At the MACE-MPA-0 (machine-learned potential) level, trigonal Cu2InAlO4 (space group P-3m1) shows a unit cell volume of 98.16 Å³, a number of formula units Z of 1 and a volume per atom of 12.27 Å³.

According to PET-OMat-S+D3(BJ) (machine-learned potential), monoclinic SrCa5Se6 (space group C2/m) has a unit cell volume (24 atoms) of 627.8 Å³.

According to DFT-PBEsol, rhombohedral Li3NbS3Se (space group R3m) has a unit cell volume (hexagonal axes, 24 atoms) of 665.9 Å³ and a volume per atom of 27.74 Å³.

According to DFT (r2SCAN), tetragonal Cr2CoB2 (space group P4/mbm) has a unit cell volume (10 atoms) of 89.47 Å³ and a volume per atom of 8.947 Å³.

According to LAK, GaAl2B3Sb6 (space group P3m1) has a unit cell volume of 295.1 Å³ and a number of formula units Z of 1.

According to DFT (r2SCAN), monoclinic Ba2SrPbSe4 (space group P2/m) has a unit cell volume of 266.9 Å³, a number of atoms in the cell of 8 and a volume per atom of 33.36 Å³.

At the DFT (r2SCAN) level, orthorhombic NpBi2 (space group Cmmm) shows a unit cell volume (Z = 4) of 368.2 Å³ and a volume per atom of 30.68 Å³.

At the r2SCAN+rVV10 level, Mg4Hg11NiS16 (space group Fmm2) shows a unit cell volume of 3092 Å³ and a number of atoms in the cell of 128.